Y3GaSe2 [C2/m], temperature: 300, grain: 20, mass of: Se, mass: 27.0 by Boltzmann equation in r2SCAN, with Se's mass set to 27 (remark: without scattering by electrons; metallic, and in good metals electrons carry most of the heat; the lattice part leaves out scattering by electrons, so may be too high) -> r2SCAN lattice thermal conductivity κ_lat in the b direction at 300 K from the Boltzmann transport equation with one element's mass altered 7.69 W m⁻¹ K⁻¹, phonon thermal conductivity in the c direction at 300 K from the BTE with r2SCAN force constants and one element assigned a different mass 8.52 W m⁻¹ K⁻¹, orientationally averaged lattice thermal conductivity κ_lat with boundary scattering in 20 nm grains and the mass of one element changed (r²SCAN-BTE, T = 300 K) 2.63 W m⁻¹ K⁻¹